crystal, space group, system, method, remark, result
β-Ga2O3, C2/m, In on Ga's site next to interstitial O, HSE, the host may rearrange around In_Ga–O_i(+2), binding energy of the complex (isolated defects minus complex) for (In_Ga–O_i)•• formed from In_Ga× + O_i• + h⁺ 0.33 eV
β-Si3N4, P63/m, pair made of Hf substituting for Si and O substituting for N, HSE, -, binding energy of the complex (isolated defects minus complex) for (Hf_Si–O_N)• formed from Hf_Si× + O_N• 0.71 eV
hexagonal GeO2, -, pair made of F substituting for O and Y substituting for Ge, PBE0, the host may rearrange around F_O–Y_Ge(+2); Y_Ge can rearrange into a lower defect; the host may rearrange around Y_Ge(+1), binding energy of the complex (isolated defects minus complex) for (F_O–Y_Ge)•• formed from F_O• + Y_Ge• 0.91 eV
cubic Cu2O, Pn-3m, pair made of Na substituting for Cu and Na substituting for Cu, HSE, -, binding energy of the complex (isolated defects minus complex) for (Na_Cu–Na_Cu)× formed from Na_Cu× + Na_Cu× 0.08 eV
alpha-Al2O3, R-3c, C on Al's site next to Ca on Al's site, PBE0, the host may rearrange around C_Al(-2), binding energy of the complex (isolated defects minus complex) for (C_Al–Ca_Al)′′′ formed from C_Al′′ + Ca_Al′ 0.15 eV
bixbyite In2O3, -, pair made of Ga substituting for In and W substituting for In, r²SCAN, -, binding energy of the complex (isolated defects minus complex) for (Ga_In–W_In)••• formed from Ga_In× + W_In••• 0.20 eV
monoclinic HfO2, -, pair made of interstitial F and interstitial H, PBE0, F_i–H_i can rearrange into a lower defect; F_i can rearrange into a lower defect, binding energy of the complex (isolated defects minus complex) for (F_i–H_i)× formed from F_i′ + H_i• 0.70 eV; binding energy of the complex (isolated defects minus complex) for (F_i–H_i)′′ formed from F_i′ + H_i′ -0.08 eV
cubic BN, F-43m, pair made of C substituting for B and Mg substituting for B, r²SCAN, -, binding energy of the complex (isolated defects minus complex) for (C_B–Mg_B)• formed from C_B• + Mg_B× 0.30 eV; binding energy of the complex (isolated defects minus complex) for (C_B–Mg_B)× formed from C_B• + Mg_B′ 0.78 eV; binding energy of the complex (isolated defects minus complex) for (C_B–Mg_B)′′ formed from C_B′ + Mg_B′ 0.04 eV
orthorhombic Si2N2O, Cmc21, pair made of C substituting for N and a vacant N site, HSE, C_N–v_N can rearrange into a lower defect; v_N(0) can rearrange into a lower defect; v_N can rearrange into a lower defect, binding energy of the complex (isolated defects minus complex) for (C_N–Va_N)′ formed from C_N′ + Va_N× 0.45 eV
InGaZnO4, P2/m, "W on In's site next to a vacancy of In, an ordered alloy", r²SCAN, W_In(+3) may not be converged, binding energy of the complex (isolated defects minus complex) for (W_In–Va_In)•• formed from W_In••• + Va_In′ 2.40 eV; binding energy of the complex (isolated defects minus complex) for (W_In–Va_In)• formed from W_In••• + Va_In′′ 3.13 eV; binding energy of the complex (isolated defects minus complex) for (W_In–Va_In)× formed from W_In••• + Va_In′′′ 3.75 eV
diamond-cubic Ge, -, pair made of a substitutional Ga atom and interstitial F, r²SCAN, -, binding energy of the complex (isolated defects minus complex) for (Ga_Ge–F_i)× formed from Ga_Ge′ + F_i• 0.71 eV; binding energy of the complex (isolated defects minus complex) for (Ga_Ge–F_i)′′ formed from Ga_Ge′ + F_i′ -0.27 eV
cassiterite (SnO2), -, pair made of Nb substituting for Sn and a vacant Sn site, HSE, Nb_Sn–v_Sn(+1) can rearrange into a lower defect; the host may rearrange around Nb_Sn–v_Sn(+1); Nb_Sn–v_Sn can rearrange into a lower defect; v_Sn(0) can rearrange into a lower defect; the host may rearrange around v_Sn(0); v_Sn can rearrange into a lower defect, binding energy of the complex (isolated defects minus complex) for Fermi energy at the valence band edge 1.65 eV
zinc-blende InP, -, pair made of C substituting for P and Sn substituting for In, HSE, -, binding energy of the complex (isolated defects minus complex) for Fermi energy at the valence band edge 0.47 eV; binding energy of the complex (isolated defects minus complex) for Fermi energy at mid-gap 0.47 eV; binding energy of the complex (isolated defects minus complex) for Fermi energy at the conduction band edge 0.47 eV; binding energy of the complex (isolated defects minus complex) for neutral pair from neutral constituents 1.83 eV
monoclinic ZrO2, -, pair made of La substituting for Zr and Ti substituting for Zr, HSE, -, binding energy of the complex (isolated defects minus complex) for (La_Zr–Ti_Zr)× formed from La_Zr× + Ti_Zr× 0.64 eV; binding energy of the complex (isolated defects minus complex) for (La_Zr–Ti_Zr)′ formed from La_Zr′ + Ti_Zr× 0.39 eV; binding energy of the complex (isolated defects minus complex) for (La_Zr–Ti_Zr)′′ formed from La_Zr′ + Ti_Zr′ 0.01 eV
zircon (ZrSiO4), -, pair made of a vacant Si site and interstitial H, HSE, the host may rearrange around v_Si–H_i(+1); v_Si(0) can rearrange into a lower defect; the host may rearrange around v_Si(0); v_Si can rearrange into a lower defect, binding energy of the complex (isolated defects minus complex) for (Va_Si–H_i)• formed from Va_Si× + H_i• 2.17 eV
zinc-blende GaAs, F-43m, N on As's site next to interstitial Li, r²SCAN, -, binding energy of the complex (isolated defects minus complex) for (N_As–Li_i)• formed from N_As× + Li_i• -0.20 eV
wurtzite BeO, -, pair made of F substituting for O and F substituting for O, r²SCAN, F_O–F_O(-4) may not be converged; the host may rearrange around F_O–F_O(-4); some electrons of F_O(-3) may be the host's own, binding energy of the complex (isolated defects minus complex) for (F_O–F_O)′′′′ formed from F_O′′′ + F_O′ 1.31 eV
4H-SiC, -, pair made of interstitial N and interstitial O, HSE, N_i–O_i can rearrange into a lower defect; the host may rearrange around N_i–O_i(+1); N_i can rearrange into a lower defect, binding energy of the complex (isolated defects minus complex) for (N_i–O_i)• formed from N_i• + O_i× 2.14 eV
tetragonal HfSiO4, I41/amd, pair made of a vacant O site and interstitial H, HSE, the atom fills the vacancy, binding energy of the complex (isolated defects minus complex) for (Va_O–H_i)• formed from Va_O× + H_i• 2.08 eV
wurtzite GaN, P63mc, B on Ga's site next to Li on Ga's site, HSE, the host may rearrange around B_Ga–Li_Ga(+1), binding energy of the complex (isolated defects minus complex) for (B_Ga–Li_Ga)• formed from B_Ga× + Li_Ga• 0.99 eV
hexagonal La2O3, P-3m1, Si on La's site next to Si on La's site, HSE, -, binding energy of the complex (isolated defects minus complex) for Fermi level at the host's own trapped hole's level 0.29 eV; binding energy of the complex (isolated defects minus complex) for Fermi energy at mid-gap -0.10 eV; binding energy of the complex (isolated defects minus complex) for neutral pair from neutral constituents 0.89 eV
diamond cubic Si, Fd-3m, pair made of a substitutional Al atom and interstitial Si, HSE, Al_Si–Si_i(+2) has rearranged away from the named sites, binding energy of the complex (isolated defects minus complex) for (Al_Si–Si_i)•• formed from Al_Si′ + Si_i•• + h⁺ 2.10 eV
ordered Hf0.5Zr0.5O2, Pc, "pair made of Sc substituting for Hf and Sc substituting for Hf, ordered mixed crystal", HSE, the host may rearrange around Sc_Hf–Sc_Hf(+1); the host may rearrange around Sc_Hf(+1), binding energy of the complex (isolated defects minus complex) for Fermi level at the host's own trapped hole's level 0.96 eV
cubic Y2O3, Ia-3, F on O's site next to Ge on Y's site, PBE0, some electrons of F_O–Ge_Y(-4) may be the host's own; the host may rearrange around F_O–Ge_Y(-4); some electrons of Ge_Y(-3) may be the host's own, binding energy of the complex (isolated defects minus complex) for (F_O–Ge_Y)′′′′ formed from F_O′ + Ge_Y′′′ 0.85 eV